DFT results

r²SCAN+U gives Ba3CoNb2O9 (P-3m1) a total magnetic moment of 0.00 μB per formula unit.